Simulation summary

Compound  Space group  Method  Result
HfPtCu  P-62m, hexagonal  r2SCAN  cell volume (9 atoms) 148.0 Å³
MgScAl6  P4/mmm, tetragonal  r2SCAN  volume of the conventional unit cell (8 atoms) 137.4 Å³
LaRhSi3  I4mm  r2SCAN  unit cell volume (Z = 2) 180.0 Å³
HfSnTi2O8  P2, monoclinic  PBEsol  unit cell volume (Z = 1) 151.5 Å³